Computed values

1. LaLuO3 (100) deposited on Au (110): r²SCAN+rVV10 (remark: an idealized interface; this method failed its lab check) inverse interface capacitance with frozen ions 1.2 m²/F, added equivalent oxide thickness with frozen ions 0.4 Å